rhombohedral Fe-Ni compound Fe<sub>5</sub>Ni<sub>2</sub> (R-3m)
functional: phonons alone in PBEsol, with the spins held in order, at 300 K
phonon-limited resistivity at 300 K: 4.62 μΩ cm
phonon-limited mean free path of electrons at 300 K: 35.1 nm

cubic lithium rhodium arsenide (LiRh<sub>2</sub>As) (Fm-3m), spin-orbit: if heavy
functional: phonons alone in r2SCAN, at 300 K
phonon-limited resistivity at 300 K: 16.88 μΩ cm
mean free path of electrons at 300 K in r2SCAN, with any correction for spin-orbit coupling: 15.7 nm